- Hg4MgZnSeTe5 (space group Cm, #8): HISS electron effective mass m* 0.07 mₑ
- Be2Sn2AsP3 (space group C2, #5): r²SCAN electron effective mass m* 0.36 mₑ
- BaLa2SnO6 (space group R-3, #148): r²SCAN electron effective mass m* 0.54 mₑ
- KSr2AtO6 (space group R-3): r²SCAN electron effective mass m* 0.86 mₑ
- C14H13N3O6 (space group P21, #4): r²SCAN+rVV10 electron effective mass m* 22.00 mₑ
- SrPbBr2F2 (space group P4mm, #99): r²SCAN electron effective mass m* 0.44 mₑ
- GeHfO3 (space group R3m, #160): WC electron effective mass m* 0.62 mₑ
- C5H11MnNO6 (space group Cc, #9): r²SCAN+U+rVV10 electron effective mass m* 11.00 mₑ
- HgCd2STe2 (space group C2, #5): TASK electron effective mass m* 0.32 mₑ
- C9H13N3OSSn (space group P21, #4): r²SCAN+rVV10 electron effective mass m* 11.00 mₑ
- NaLiSnO3 (space group C2, #5): r²SCAN electron effective mass m* 0.42 mₑ
- CsHBr2 (space group I4/mcm): r²SCAN+rVV10 electron effective mass m* 0.40 mₑ
- KCdP (space group P4/nmm, #129): r²SCAN+rVV10 electron effective mass m* 0.16 mₑ
- NaSrHgBi (space group F-43m), -3% biaxial strain in the (001) plane: HSE06 electron effective mass m* 0.19 mₑ
- Cd2Mg2SeS3 (space group C2, #5): TASK electron effective mass m* 0.30 mₑ
- chromium vanadate (space group P2/c, #13): r²SCAN+U electron effective mass m* 1.60 mₑ
- ZnBeTe2 (space group I-42d, #122): r²SCAN+rVV10 electron effective mass m* 0.38 mₑ
- Sr4As2ClBr (space group P-1): OFR2 electron effective mass m* 0.41 mₑ
- CsNaAu2F8 (space group Imm2, #44): PBEsol (remark: doubtful) electron effective mass m* 2.07 mₑ
- W2Mo2SeTe7 (space group P3m1), +2% uniaxial strain along [1-100], other dimensions held: TASK electron effective mass m* 0.68 mₑ
- TlAgFe2Br8 (space group C2/m): r²SCAN+U+rVV10 electron effective mass m* 20.00 mₑ
- KAg2VO4 (space group I-42m, #121): HSE06 electron effective mass m* 0.91 mₑ
- YCuTe2 (space group P2/m, #10): r²SCAN+rVV10 electron effective mass m* 0.31 mₑ
- SrLaMnWO6 (space group I-4): r²SCAN+U electron effective mass m* 2.90 mₑ
- (NH4)2SnP4O13 (space group P-1, #2): r²SCAN+rVV10 electron effective mass m* 0.82 mₑ
- InGa2Al2P5 (space group I-4m2, #119): TASK electron effective mass m* 0.33 mₑ
- Li2LuBiTe4 (space group P2/m, #10): optB88-vdW (remark: doubtful) electron effective mass m* 0.24 mₑ
- HoAl3C3 (space group P63/mmc, #194): r²SCAN electron effective mass m* 0.31 mₑ
- Ti2Pt2GeSi (space group R3m, #160): PBEsol electron effective mass m* 0.54 mₑ
- CaIn2Se4 (space group Cccm, #66): r²SCAN+rVV10 electron effective mass m* 0.50 mₑ
- NaScW2O8 (space group P2/c, #13): r²SCAN electron effective mass m* 3.60 mₑ
- BaBi2O4 (space group C2/m, #12): r²SCAN+rVV10 electron effective mass m* 0.50 mₑ